Simulation summary

Task: estimate the DD-r2SCANH result for K3P (P-3c1).
Answer: computed E_gap 1.29 eV

Task: estimate the MS2 result for the (110) surface of CuZr2 (I4/mmm) (6.8 Å film).
Answer: computed E_gap 0.00 eV
In the lab, bulk CuZr2 (I4/mmm) shows a band gap of 0 eV (a metal, no gap).

Q: What does HSE06+D3 give for russellite Bi2WO6?
A: The computed E_gap is 3.32 eV.

Q: What does r2SCAN+rVV10 give for BaSrNH (R3m)?
A: The computed E_gap is 2.14 eV.

Task: estimate the r2SCAN result for Ba2Mn3As4 (Cmmm).
Answer: computed E_gap 0.00 eV

Q: What does HSE06 give for PbSe (Cmcm)?
A: The computed E_gap is 1.33 eV.
Experimentally, PbSe (Fm-3m) has a band gap of 0.28 eV (300 K, direct).

Q: What does r2SCAN+rVV10 give for Cs4UO5 (I4/m)?
A: The computed E_gap is 2.34 eV.

Task: estimate the HSE06@PBE result for B-Ta2O5 (C2/c) (+2.4% biaxial strain in the (001) plane, other dimensions held).
Answer: computed E_gap 4.79 eV
Measurements on unstrained Ta2O5 (phase not stated) find a band gap of 4.0 eV (approximate).